First-principles data

La6Pd2O in #14 by r2SCAN -> energy above hull 35 meV/atom, cohesive energy 4.89 eV/atom, density 6.83 g/cm³
strontium fluoride in #186 by r2SCAN -> density 4.39 g/cm³, energy above competing phases 108 meV/atom, cohesive energy 5.32 eV/atom; vs experiment: SrF2 (Fm-3m): density = 4.24 g/cm³ (293 K), cohesive energy = 367.1 kcal/mol
magnesium oxide, O monovacancy adjacent to N incorporated on the O sublattice by HSE06 (remark: N_O–v_O(+5) may not be converged) -> transition level above valence band (+5/+2) 0.12 eV, transition level below conduction band (+5/+2) 6.42 eV
barium hafnium sulfide in #62, temperature: 600, bands: hse06, carriers: electrons, doping: 19 by strained cells' levels (r2SCAN, without spin-orbit coupling) -> electrons' deformation potential 2.5 eV
Ba (110)/KCl (001) by r2SCAN+rVV10 -> spacing 3.41 Å
strontium lanthanum gallate in #63 by r2SCAN+SOC -> valence spin splitting 0.00 meV, valence spin splitting coefficient α 0.00 eV Å, conduction spin splitting 0.00 meV, conduction spin splitting coefficient α 0.00 eV Å
C14H24Si2 in #12 by GW (G0W0@r2SCAN) -> calculated band gap 7.47 eV
V2O3 in Iba2 by r2SCAN+U -> distance to the next valence band of its spin 0.01 eV
Pd5Pt6Ga in #71 by r2SCAN -> reflectance (450 nm) 66 %, reflectance (550 nm) 71 %, reflectance (633 nm) 74 %, reflectance (650 nm) 74 %
MoNiB2 in P21/m, neutral H interstitial, 32-atom cell, from the pure elements by BEEF-vdW (remark: doubtful: it includes the strain energy of another functional's geometry) -> defect formation energy 1.39 eV
hexagonal lanthanum chloride in #176, at T = 300 K by r2SCAN+rVV10 -> lattice thermal conductivity 2.7 W/(m K), isotopically pure lattice thermal conductivity 2.7 W/(m K), lattice thermal conductivity in 100 nm grains 2.0 W/(m K), lattice thermal diffusivity 1.8 mm²/s, isochoric heat capacity 1.49 MJ/(m³ K), heat capacity weighted anharmonic linewidth percent of frequency 2.1
Mg4Au2Zn in #166, Sn incorporated on the Zn sublattice, 1 of 7 replaced by mBEEF -> density of states within about 0.4 eV of the Fermi level 0.296 states/eV per atom
C16H20N2O2 in #1 by r2SCAN+rVV10 shifted to the HSE06 gap -> refractive index at 589 nm (at 54° from a) 1.62, refractive index at 589 nm (at 38° from c) 1.74, refractive index at 589 nm (at 45° from b) 1.80
Mg8Ag2Sn in #44 by r2SCAN -> absorption of a small sphere in water (400 to 700 nm) 9.7 μm²/μm³, absorption of a small sphere in water (700 to 1350 nm) 2.9 μm²/μm³
As2Se2S in #160 by r2SCAN+SOC (remark: The undoped crystal's own electrons and holes change the coefficient by 10 μV/K or more up to 10¹⁸ per cm³ at 600 K and up to 10¹⁹ at 900 K, and the second set's often at heavier doping and lower temperature too. Those values hang on the gap, and on giving electrons and holes the same relaxation time. r2SCAN usually makes a gap too narrow. HSE06 gives these bands a gap of 0.97 eV) -> undoped conductivity over relaxation time (a, 600 K) 0.014 ×10¹⁸ per Ω m s, undoped conductivity over relaxation time (a, 900 K) 0.29 ×10¹⁸ per Ω m s, undoped conductivity over relaxation time (c, 600 K) 0.0060 ×10¹⁸ per Ω m s, undoped conductivity over relaxation time (c, 900 K) 0.12 ×10¹⁸ per Ω m s
Ca2Ni3CuP4 in P-4m2 by r2SCAN -> states at the Fermi level 0.34 per eV per atom